CoNi₄Ru₂Si₄ in P3m1, #156
functional: DFT (PBEsol)
mass density: 7.739 g/cm³
nearest-neighbor distance averaged over all atoms: 2.350 Å
lattice constant a: 3.891 Å
lattice parameter c: 9.952 Å
mean first-shell distance ⟨R⟩ for the Si site: 2.483 Å

a-Zn₀.₅₇In₀.₄₃O₁.₂₁₅
functional: r2SCAN+rVV10
remark: a learned potential made the glass
ρ: 6.249 g/cm³
Young's modulus of elasticity: 101.721 GPa
mean cation coordination number: 4.719
bond length averaged over all bonds: 2.070 Å
energy of formation ΔEf: -1.642 eV/atom

As₂BeNiO₇ in P1, #1
functional: r2SCAN+U
mass density: 5.21 g/cm³

Zr3Nb3Ir2 in Pmm2
functional: r2SCAN meta-GGA
mass density: 10.64 g/cm³
nearest-neighbor distance averaged over all atoms: 2.685 Å
lattice constant a: 5.229 Å
lattice parameter b: 5.311 Å
lattice parameter c: 5.266 Å
Zr-site bond length averaged over the 14 nearest neighbours: 3.064 Å

GeSb₃Se₆ in R3, #146
functional: r2SCAN+rVV10
mass density: 5.04 g/cm³

C₂Co₃O₁₀Se₂ in C2/m, #12
functional: r2SCAN+U
mass density: 4.12 g/cm³
ΔE vs. competing phases: 102 meV per atom

Ba2AuIn3Sn4 in P-4m2
functional: r2SCAN meta-GGA
mass density: 7.10 g/cm³

Fe2TiS4 in P-3m1
functional: r2SCAN meta-GGA
mass density: 3.46 g/cm³
ΔE vs. competing phases: 59 meV per atom
cohesive energy: 4.59 eV/atom
density of states at the Fermi level: 0.44 per eV per atom

LiInTe2 in P-4m2
functional: r2SCAN+rVV10
mass density: 4.83 g/cm³
ΔE vs. competing phases: 7 meV per atom
cohesive energy: 3.06 eV/atom
experiment: LiInTe2 (tetragonal, I-42d): density 4.87 g/cm³

a-Zn₀.₃₈Sn₀.₃₇In₀.₂₅O₁.₄₉₅
functional: r2SCAN+rVV10
remark: a learned potential made the glass
ρ: 6.416 g/cm³
Young's modulus of elasticity: 110.081 GPa
mean cation coordination number: 5.288
bond length averaged over all bonds: 2.073 Å
energy of formation ΔEf: -1.719 eV/atom

AuAlTe2 in I-42d
functional: HSE06 hybrid DFT
mass density: 6.634 g/cm³
nearest-neighbor distance averaged over all atoms: 2.665 Å
lattice constant a: 6.262 Å
lattice parameter c: 12.23 Å
Au-site bond length averaged over the 4 nearest neighbours: 2.745 Å

Sr24Hf5SnO36 in P-3
functional: r2SCAN meta-GGA
mass density: 5.94 g/cm³
ΔE vs. competing phases: 60 meV per atom
cohesive energy: 5.87 eV/atom

double perovskite La₂LiNbO₆
functional: r2SCAN meta-GGA
mass density: 6.10 g/cm³
ΔE vs. competing phases: 5 meV per atom
cohesive energy: 6.61 eV/atom

Cl₃Ge in R-3c, #167
functional: r2SCAN meta-GGA
mass density: 3.06 g/cm³
ΔE vs. competing phases: 281 meV per atom
cohesive energy: 2.67 eV/atom
density of states at the Fermi level: 0.40 per eV per atom

GaNi₂V in P2₁/m, #11
functional: r2SCAN meta-GGA
mass density: 8.319 g/cm³
nearest-neighbor distance averaged over all atoms: 2.456 Å
lattice constant a: 5.228 Å
lattice parameter b: 3.534 Å
lattice parameter c: 5.567 Å
cell angle beta (conventional cell): 112.5 deg

Sb₁₀Se₃ in R-3m, #166
functional: r2SCAN+D4
mass density: 6.26 g/cm³
density of states at the Fermi level: 0.08 per eV per atom

a-Ti₆₉N₃₁
functional: r2SCAN meta-GGA
remark: a learned potential made the glass
ρ: 4.752 g/cm³
mean coordination number: 10.686
bond length averaged over all bonds: 2.641 Å
energy of formation ΔEf: -1.044 eV/atom

C₃Te₂Zr₄ in P-3m1, #164
functional: r2SCAN meta-GGA
mass density: 6.61 g/cm³
cohesive energy: 6.52 eV/atom
density of states at the Fermi level: 0.362 per eV per atom

Cd₃HoPb in Cmmm, #65
functional: r2SCAN meta-GGA
mass density: 9.89 g/cm³
ΔE vs. competing phases: 9 meV per atom
density of states at the Fermi level: 0.35 per eV per atom

S₅Sc₇Si in Cmcm, #63
functional: r2SCAN meta-GGA
mass density: 3.48 g/cm³
ΔE vs. competing phases: 15 meV per atom
cohesive energy: 5.45 eV/atom
density of states at the Fermi level: 0.63 per eV per atom

Pd₄Y₃ in R-3, #148
functional: r2SCAN meta-GGA
mass density: 7.98 g/cm³
ΔE vs. competing phases: -8 meV per atom
cohesive energy: 5.04 eV/atom
density of states at the Fermi level: 0.39 per eV per atom

amorphous SiO₂/ZrO₂/Ta₂O₅-doped HfO₂ (9.3 mol% SiO₂, 9.3 mol% ZrO₂ and 3.6 mol% Ta₂O₅)
functional: r2SCAN+rVV10
remark: a learned potential made the glass
ρ: 8.46 g/cm³

CrNb2O6 in C2/m
functional: r2SCAN+U
mass density: 4.94 g/cm³

GaLa₃Ni₃ in Cmcm, #63
functional: r2SCAN meta-GGA
mass density: 7.42 g/cm³
ΔE vs. competing phases: 18 meV per atom
cohesive energy: 4.48 eV/atom
density of states at the Fermi level: 0.84 per eV per atom

NbSbSc in I4/mmm, #139
functional: r2SCAN meta-GGA
mass density: 6.78 g/cm³
ΔE vs. competing phases: 34 meV per atom
cohesive energy: 5.05 eV/atom
density of states at the Fermi level: 0.59 per eV per atom

fluorite-type AuIn₂
functional: DFT (PBEsol)
mass density: 10.14 g/cm³
nearest-neighbor distance averaged over all atoms: 2.830 Å
lattice constant a: 6.537 Å
In-site bond length averaged over the 4 nearest neighbours: 2.830 Å
experiment: density 10.3 g/cm³, a = 6.5 Å (C1 (fluorite or antifluorite type))

SSeSn₂ in P4/mmm, #123
functional: r2SCAN meta-GGA
mass density: 5.579 g/cm³
nearest-neighbor distance averaged over all atoms: 2.960 Å
lattice constant a: 4.185 Å
lattice parameter c: 5.921 Å
Sn-site bond length averaged over the 6 nearest neighbours: 2.960 Å

AgOSY in R-3m, #166
functional: HSE06 hybrid DFT
mass density: 5.849 g/cm³
nearest-neighbor distance averaged over all atoms: 2.388 Å
lattice constant a: 3.912 Å
lattice parameter c: 31.46 Å
S-site bond length averaged over the 10 nearest neighbours: 2.904 Å

Cs2BeI4 in Pnma
functional: r2SCAN+rVV10
mass density: 4.35 g/cm³
ΔE vs. competing phases: -12 meV per atom
cohesive energy: 2.96 eV/atom

a-Hf₀.₈₈Al₀.₁₂O₀.₇₈N₀.₇₈
functional: r2SCAN+rVV10
remark: a learned potential made the glass
ρ: 9.49 g/cm³

copper metaborate B₂CuO₄
functional: r2SCAN+U
mass density: 4.00 g/cm³
ΔE vs. competing phases: -53 meV per atom
experiment: density 3.859 g/cm³ (tetragonal)

In₄Mg in P-3m1, #164
functional: r2SCAN+rVV10
mass density: 6.52 g/cm³
ΔE vs. competing phases: 38 meV per atom
cohesive energy: 2.51 eV/atom
density of states at the Fermi level: 0.40 per eV per atom